{"compound": "Si0.7Zn0.24Al0.06O1.73 glass", "method": "r2SCAN+rVV10", "remark": "a learned potential made the glass", "vibrational entropy at 300 K [k_B per atom]": 1.96, "zero-point energy [meV/atom]": 95.5}
{"compound": "ordered PtSe1.5S0.5", "space_group": "P-3m1, #164", "method": "r2SCAN+rVV10", "vibrational entropy S_vib at T = 50 K [J/(mol K)]": 9.9, "vibrational entropy S_vib at T = 100 K [J/(mol K)]": 30.6, "vibrational entropy S_vib at T = 200 K [J/(mol K)]": 68.1, "vibrational entropy S_vib at T = 298 K [J/(mol K)]": 94.8, "vibrational entropy S_vib at T = 600 K [J/(mol K)]": 144.9, "vibrational entropy S_vib at T = 1000 K [J/(mol K)]": 182.7}
{"compound": "Y4IrTeSe2", "space_group": "P2/m", "method": "r2SCAN+rVV10", "E_hull [meV/atom]": 75, "cohesive energy [eV atom⁻¹]": 5.72, "density of states at the Fermi level [per eV per atom]": 0.47, "bare Sommerfeld coefficient [mJ/(mol K²)]": 8.80, "mass density [g/cm3]": 6.76, "formation enthalpy with spin-orbit coupling [eV atom⁻¹]": -1.604}
{"compound": "Sc2ZrSe4", "space_group": "C2/m, #12", "method": "r²SCAN", "E_hull [meV/atom]": 60, "cohesive energy [eV atom⁻¹]": 5.20, "density of states at the Fermi level [per eV per atom]": 0.17, "bare Sommerfeld coefficient [mJ/(mol K²)]": 2.73, "mass density [g/cm3]": 5.05}
{"compound": "La3NiPt2ZnSn2", "space_group": "Amm2, #38", "method": "r²SCAN", "E_hull [meV/atom]": 21, "cohesive energy [eV atom⁻¹]": 4.91, "density of states at the Fermi level [per eV per atom]": 0.64, "bare Sommerfeld coefficient [mJ/(mol K²)]": 13.50, "mass density [g/cm3]": 9.52, "formation enthalpy with spin-orbit coupling [eV atom⁻¹]": -0.914}
{"compound": "Ni2GeP", "space_group": "Pnma, #62", "method": "r²SCAN", "E_hull [meV/atom]": 12, "cohesive energy [eV atom⁻¹]": 4.52, "density of states at the Fermi level [per eV per atom]": 0.30, "bare Sommerfeld coefficient [mJ/(mol K²)]": 2.80, "mass density [g/cm3]": 7.06}
{"compound": "ZrPdSi", "space_group": "P-62m", "system": "(10-10) surface, 5.7 Å film", "method": "PBEsol+DMFT", "γ [mJ/(mol K²)]": 4.263}
{"compound": "L12 MnNi3", "space_group": "Pm-3m", "method": "r²SCAN", "vibrational entropy S_vib at T = 50 K [J/(mol K)]": 4.0, "vibrational entropy S_vib at T = 100 K [J/(mol K)]": 24.4, "vibrational entropy S_vib at T = 200 K [J/(mol K)]": 70.8, "vibrational entropy S_vib at T = 298 K [J/(mol K)]": 105.6, "vibrational entropy S_vib at T = 600 K [J/(mol K)]": 172.0, "vibrational entropy S_vib at T = 1000 K [J/(mol K)]": 222.0}
{"compound": "La0.79Zr0.21Ox glass", "method": "r2SCAN+rVV10", "remark": "a learned potential made the glass", "vibrational entropy at 300 K [k_B per atom]": 3.05, "zero-point energy [meV/atom]": 51.6}
{"compound": "IrNi5", "space_group": "C2/m, #12", "system": "ε = +1.6% along [001], all other strain components zero", "method": "PBEsol+DMFT", "γ [mJ/(mol K²)]": 45.438}
{"compound": "La3SnO", "space_group": "Pm-3m, #221", "method": "r²SCAN", "wavenumber of the lowest-lying optical phonon at the Brillouin zone centre (negative if imaginary) [cm^-1]": 97.02, "linear CTE α_avg (300 K) [ppm/°C]": 12.87, "mean Gruneisen parameter ⟨γ⟩ (300 K)": 1.857, "Cp(300 K) [J/(mol K)]": 124.30, "S(298.15 K) [J/(mol K)]": 208.55}
{"compound": "PtTiCuAl", "space_group": "P42/mmc, #131", "method": "PBEsol+DMFT", "γ [mJ/(mol K²)]": 21.500}